{"formula": "Cs2Ti(IO3)6", "sg": "R-3", "xc": "r²SCAN", "root-mean-square displacement of Cs along one axis at 0 K [Å]": 0.045, "root-mean-square displacement of Ti along one axis at 0 K [Å]": 0.043, "root-mean-square displacement of I along one axis at 0 K [Å]": 0.038, "root-mean-square displacement of O along one axis at 0 K [Å]": 0.069}
{"formula": "SrIrIn3Ga", "sg": "Pmma", "xc": "r²SCAN", "interband contribution to ε2 at 0.5 eV": 20, "interband contribution to ε2 at 0.75 eV": 26, "interband contribution to ε2 at 1 eV": 22, "interband contribution to ε2 at 1.25 eV": 26, "interband contribution to ε2 at 1.5 eV": 33, "interband contribution to ε2 at 2 eV": 29}
{"formula": "LaCu", "sg": "R-3m", "xc": "HSE06", "density of states within about 0.2 eV of the Fermi energy [states/eV per atom]": 1.088}
{"formula": "TiPd2", "sg": "Immm", "xc": "PBEsol", "lowest optical phonon frequency at Γ (imaginary shown as negative) [cm⁻¹]": 129.2}
{"formula": "SrCa7Mg5", "sg": "Imm2", "xc": "r²SCAN", "Vzz at the Sr nucleus [×10²¹ V/m²]": -2.29, "ηQ(Sr)": 0.39, "size of the Sr NMR quadrupolar coupling CQ [MHz]": 16.9, "highest-frequency Sr NQR line [MHz]": 2.78}
{"formula": "HoTl", "sg": "Pm-3m", "xc": "r²SCAN", "minimum over directions of the r2SCAN phonon-limited resistivity ρ at 300 K [μΩ-cm]": 33.42}
{"formula": "TiVO4", "sg": "Pmn2_1", "case": "evaluated at temperature T = 300 K", "xc": "r²SCAN+U", "lattice thermal conductivity [W/(m·K)]": 12, "κL (isotopically pure) [W/(m·K)]": 12, "lattice contribution to the thermal conductivity with 100 nm grains [W/(m·K)]": 7.9, "phonon thermal diffusivity [mm²/s]": 4.5, "volumetric specific heat at constant volume [MJ/(m³ K)]": 2.68, "specific-heat-weighted anharmonic phonon linewidth in percent of frequency": 2.4}
{"formula": "Ta(110)/Sc2O3(110) (bixbyite type) interface", "xc": "r²SCAN+rVV10", "interface spacing [Å]": 1.94}